Simulation summary

compound  space group  system  method  remark  result
Y-Au-Zn-Al compound Y4AuZn2Al  R-3m  -  r2SCAN meta-GGA  -  Fermi-level DOS including spin-orbit effects 0.57 per eV per atom
TiTaGeC  P-6m2  -  r2SCAN meta-GGA  -  modulus of the tantalum nuclear quadrupole coupling e²Qq/h 369 MHz; highest nuclear quadrupole resonance frequency of tantalum 79.1 MHz; Vzz at the C nucleus 0.14 ×10²¹ V/m²; EFG asymmetry parameter η at the C site 0.00
rubidium potassium sulfide RbKS  Pnma  K-site vacancy (V(K))  r2SCAN+rVV10 with HSE06 band edges  further charges may be stable  (0/−) thermodynamic transition level above the valence band edge 0.96 eV; (0/−) thermodynamic transition level below the conduction band edge 2.45 eV
Cs2CuAuH6  I4/mmm  -  r2SCAN meta-GGA  -  calculated direct band gap 2.32 eV; calculated energy gap including spin-orbit interaction 2.21 eV